Simulation summary

Sc3SbTe2 in R-3m was studied in r²SCAN, where its heat of formation equals -1.29 eV atom⁻¹.
In the lab, NH4Cl (sal ammoniac, Pm-3m) shows a formation enthalpy of -75.15 kcal/mol, or -0.5431 eV/atom. NH4Cl in P-43m was studied in revTPSS, where its heat of formation equals -0.48 eV atom⁻¹.
Within r²SCAN, NdInVN3 in P4/mmm is found to have a heat of formation of -0.93 eV atom⁻¹.
Within PBEsol, MnPd2Al in P4/mmm (remark: not the ground state) is found to have a heat of formation of -0.52 eV atom⁻¹.